[r2SCAN meta-GGA] Ni4Y [C2/m, #12]: plasma frequency = 3.20 eV, rms Fermi velocity = 2.62 ×10⁵ m/s, resistivity times mean free path = 14.5 ×10⁻¹⁶ Ω m², lowest plasma frequency = 2.82 eV, highest plasma frequency = 3.43 eV, resistivity times mean free path along best axis = 12.6 ×10⁻¹⁶ Ω m²
[r2SCAN meta-GGA] CaZnSiO4·H2O [Cc, #9]: electron Frohlich coupling = 2.28, electron polaron binding = 156 meV, electron polaron mass = 0.77 m_e, hole Frohlich coupling = 8.65, mean longitudinal polar phonon = 67 meV